compound & symmetry & method & volume per atom [Å^3/atom] \\
\hline
NaNdSe$_2$ & R$\bar{3}$m, #166 & r²SCAN+rVV10 & 26.9 \\